Simulation summary

SevenNet-l3i5 (machine-learned potential) run on TaIrCuNi3 intermetallic (R3m, no. 160) finished: volume of the conventional unit cell (hexagonal axes, 18 atoms) = 222.5 Å³
r2SCAN run on MgBeF4 (magnesium beryllium fluoride) (Cmcm, no. 63) finished: volume of the conventional unit cell = 252.7 Å³, number of formula units Z = 4